First-principles data

Q: What does r2SCAN+rVV10 give for monoclinic C2H4N4S in P2_1/c?
A: The electron density of states mass is 6.0 m_e, the effective density of conduction states at 300 K is 3.7e+20 per cm³, the distance to the next conduction band is 0.00 eV, the hole mass is 5.3 m_e, the hole density of states mass is 6.2 m_e and the effective density of valence states at 300 K is 3.9e+20 per cm³.

Q: What does r2SCAN+rVV10 give for monoclinic Ag5YBa2Se6 in C2/m?
A: The electron density of states mass is 0.73 m_e, the effective density of conduction states at 300 K is 1.6e+19 per cm³, the distance to the next conduction band is 0.52 eV, the hole mass is 0.73 m_e, the hole density of states mass is 0.83 m_e and the effective density of valence states at 300 K is 1.9e+19 per cm³.

Q: What does r2SCAN+rVV10 give for NaSbSe2 in C2/c?
A: The electron density of states mass is 1.5 m_e, the effective density of conduction states at 300 K is 4.7e+19 per cm³, the distance to the next conduction band is 0.00 eV, the hole mass is 0.29 m_e, the hole density of states mass is 0.33 m_e and the effective density of valence states at 300 K is 4.8e+18 per cm³.

Task: estimate the DFT (r2SCAN) result for cubic WEuRaKO6 in F-43m.
Answer: electron density of states mass 3.0 m_e, effective density of conduction states at 300 K 1.3e+20 per cm³, distance to the next conduction band of its spin 2.54 eV, distance to the conduction bottom of the other spin 2.28 eV, hole mass 2.5 m_e and hole density of states mass 3.2 m_e

Q: What does r2SCAN+rVV10 give for C5H5CuIN3O2 in P21/c?
A: The electron density of states mass is 17 m_e, the effective density of conduction states at 300 K is 1.8e+21 per cm³, the distance to the next conduction band is 0.00 eV, the hole mass is 1.0 m_e, the hole density of states mass is 1.9 m_e and the effective density of valence states at 300 K is 6.7e+19 per cm³.

Q: What does r2SCAN+rVV10 give for rhombohedral LiNaRbSb in R3m?
A: The electron density of states mass is 0.17 m_e, the effective density of conduction states at 300 K is 1.8e+18 per cm³, the distance to the next conduction band is 3.30 eV, the hole mass is 0.87 m_e, the hole density of states mass is 2.6 m_e and the effective density of valence states at 300 K is 1e+20 per cm³.

Q: What does DFT (r2SCAN) give for trigonal AmTh2O6 in P-3m1?
A: The electron density of states mass is 15 m_e, the effective density of conduction states at 300 K is 1.4e+21 per cm³, the distance to the next conduction band of its spin is 0.69 eV, the hole mass is 3.6 m_e, the hole density of states mass is 5.5 m_e and the effective density of valence states at 300 K is 3.2e+20 per cm³.

Task: estimate the r2SCAN+U result for orthorhombic MoNaRb2OF5 in Fmm2.
Answer: electron density of states mass 10 m_e, effective density of conduction states at 300 K 8.3e+20 per cm³, distance to the next conduction band of its spin 1.09 eV, hole density of states mass 28 m_e, effective density of valence states at 300 K 3.8e+21 per cm³ and distance to the next valence band of its spin 1.42 eV

Task: estimate the r2SCAN+rVV10 result for monoclinic C2H8Cl6CuNZr in P2_1/c.
Answer: electron density of states mass 13 m_e, effective density of conduction states at 300 K 1.2e+21 per cm³, distance to the next conduction band 0.00 eV, hole mass 26 m_e, hole density of states mass 18 m_e and effective density of valence states at 300 K 1.9e+21 per cm³

Task: estimate the r2SCAN+U+rVV10 result for Tutton salt Tl2Mn(SO4)2·6H2O.
Answer: electron density of states mass 1.0 m_e, effective density of conduction states at 300 K 2.5e+19 per cm³, distance to the next conduction band of its spin 0.07 eV, distance to the conduction bottom of the other spin 0.00 eV, hole density of states mass 12 m_e and effective density of valence states at 300 K 1.1e+21 per cm³

Q: What does r2SCAN+rVV10 give for triclinic C12H11BrO4 in P-1?
A: The electron density of states mass is 3.2 m_e, the effective density of conduction states at 300 K is 1.5e+20 per cm³, the distance to the next conduction band is 0.06 eV, the hole mass is 4.5 m_e, the hole density of states mass is 6.4 m_e and the effective density of valence states at 300 K is 4e+20 per cm³.

Q: What does r2SCAN+rVV10 give for C8H16N4O5 in P21?
A: The electron density of states mass is 17 m_e, the effective density of conduction states at 300 K is 1.8e+21 per cm³, the distance to the next conduction band is 0.00 eV, the hole mass is 5.9 m_e, the hole density of states mass is 5.1 m_e and the effective density of valence states at 300 K is 2.9e+20 per cm³.

Task: estimate the DFT (r2SCAN) result for rhombohedral Hf3CaNa2O8 in R3m.
Answer: electron density of states mass 2.0 m_e, effective density of conduction states at 300 K 7e+19 per cm³, distance to the next conduction band 0.00 eV, hole mass 7.4 m_e, hole density of states mass 18 m_e and effective density of valence states at 300 K 1.9e+21 per cm³

Task: estimate the DFT (r2SCAN) result for tetragonal V2BiYO8 in I-4m2.
Answer: electron density of states mass 1.6 m_e, effective density of conduction states at 300 K 5.3e+19 per cm³, distance to the next conduction band 0.52 eV, hole mass 1.4 m_e, hole density of states mass 2.3 m_e and effective density of valence states at 300 K 8.8e+19 per cm³

Q: What does r2SCAN+U give for monoclinic BaMnS2O8 in C2/m?
A: The electron density of states mass is 0.60 m_e, the effective density of conduction states at 300 K is 1.2e+19 per cm³, the distance to the next conduction band of its spin is 0.42 eV, the hole mass is 7.3 m_e, the hole density of states mass is 9.3 m_e and the effective density of valence states at 300 K is 7.1e+20 per cm³.

Q: What does r2SCAN+U give for rhombohedral MoSc3O6 in R-3?
A: The electron density of states mass is 3.8 m_e, the effective density of conduction states at 300 K is 1.8e+20 per cm³, the distance to the next conduction band of its spin is 0.00 eV, the hole density of states mass is 22 m_e, the effective density of valence states at 300 K is 2.6e+21 per cm³ and the distance to the next valence band of its spin is 0.13 eV.

Q: What does r2SCAN+rVV10 give for Cs2AgPuCl6 in Fm-3m?
A: The electron density of states mass is 5.7 m_e, the effective density of conduction states at 300 K is 3.4e+20 per cm³, the distance to the next conduction band of its spin is 0.04 eV, the distance to the conduction bottom of the other spin is 1.62 eV, the hole density of states mass is 25 m_e and the effective density of valence states at 300 K is 3.2e+21 per cm³.

Task: estimate the r2SCAN+U+rVV10 result for trigonal VNpCsBr6 in P312.
Answer: electron density of states mass 18 m_e, effective density of conduction states at 300 K 1.9e+21 per cm³, distance to the next conduction band of its spin 0.10 eV, hole density of states mass 15 m_e, effective density of valence states at 300 K 1.5e+21 per cm³ and distance to the next valence band of its spin 0.10 eV

Q: What does r2SCAN+U+rVV10 give for trigonal PuMnI6 in P-31m?
A: The electron density of states mass is 12 m_e, the effective density of conduction states at 300 K is 9.8e+20 per cm³, the distance to the next conduction band of its spin is 0.13 eV, the hole mass is 2.5 m_e, the hole density of states mass is 3.6 m_e and the effective density of valence states at 300 K is 1.7e+20 per cm³.

Task: estimate the r2SCAN+U result for Na2CoPdO4 in P2/m.
Answer: electron density of states mass 0.74 m_e, effective density of conduction states at 300 K 1.6e+19 per cm³, distance to the next conduction band of its spin 1.02 eV, distance to the conduction bottom of the other spin 0.37 eV, hole mass 2.2 m_e and hole density of states mass 2.2 m_e

Task: estimate the DFT (r2SCAN) result for monoclinic NpRh2Ag3S6 in C2/m.
Answer: electron density of states mass 1.1 m_e, effective density of conduction states at 300 K 2.9e+19 per cm³, distance to the next conduction band of its spin 0.08 eV, hole mass 1.2 m_e, hole density of states mass 1.1 m_e and effective density of valence states at 300 K 3e+19 per cm³

Task: estimate the r2SCAN+rVV10 result for CsBa2I5 in Immm.
Answer: electron density of states mass 0.76 m_e, effective density of conduction states at 300 K 1.7e+19 per cm³, distance to the next conduction band 0.37 eV, hole mass 8.6 m_e, hole density of states mass 8.8 m_e and effective density of valence states at 300 K 6.5e+20 per cm³

Task: estimate the r2SCAN+rVV10 result for C14H12N4O4 in P-1.
Answer: electron density of states mass 3.9 m_e, effective density of conduction states at 300 K 1.9e+20 per cm³, distance to the next conduction band 0.33 eV, hole mass 9.4 m_e, hole density of states mass 6.6 m_e and effective density of valence states at 300 K 4.2e+20 per cm³

Q: What does r2SCAN+rVV10 give for Rb2BeSe2 in Ibam?
A: The electron density of states mass is 0.28 m_e, the effective density of conduction states at 300 K is 3.7e+18 per cm³, the distance to the next conduction band is 0.95 eV, the hole mass is 1.6 m_e, the hole density of states mass is 1.8 m_e and the effective density of valence states at 300 K is 5.9e+19 per cm³.